formula	space group	system	theory	remark	result
SrGe2As2	R-3m	-	DFT (LDA)	-	volume per atom 22.6 Å³ per atom
53.8Al2O3·46.2SiO2 glass	-	-	r2SCAN+rVV10	a learned potential made the glass; this method failed its lab check; its conductivities tend to be low	Allen-Feldman thermal conductivity at 300 K 1.25 W m⁻¹ K⁻¹; heat diffusivity at 300 K 0.554 mm²/s
LiEuB3S6	Cc	-	r2SCAN shifted to the HSE06 gap	-	refractive index extrapolated to infinite wavelength 2.09; electronic contribution to the dielectric constant 4.35; index of refraction n for 589 nm light 2.21; Δn (long-wavelength limit) 0.293; optical birefringence at 589 nm 0.318; lowest photon energy with direct absorption coefficient α_dir ≥ 1 μm⁻¹ 2.54 eV
TiFeSi2	Pbam	-	DFT-r2SCAN	-	net spin moment 0.00 μB per atom
Zn4S3Te	R3m	neutral zinc vacancy (VZn) (site 4 of 4), 32-atom supercell	r2SCAN+D4	-	calculated HOMO-LUMO gap 0.000 eV
PdGeSe3	C2/m	at T = 300 K	r2SCAN+rVV10	-	frequency below which phonons contribute 50% of κ_L 54 cm-1; frequency below which phonons contribute 90% of κ_L 109 cm-1
Li3MnO4	Pmn21	-	r2SCAN+U	the magnetic order is undecided	net spin moment 0.25 μB per atom
Hf3TiO8	P-1	-	DFT-r2SCAN	-	bulk modulus of elasticity 176 GPa